| formula | symmetry | method | result |
|---|---|---|---|
| Cu2ScSi2 | I4/mmm | DFT-PBEsol | volume 14.3 Å³/atom |
| InYbZn | P6_3/mmc | DFT-r2SCAN | bulk modulus 54 GPa |